When Ta3W3Mo2 (Immm) (-2.4% uniaxial strain along [001]) is calculated with EAM (force field), the volume is 16.4 Å3/atom.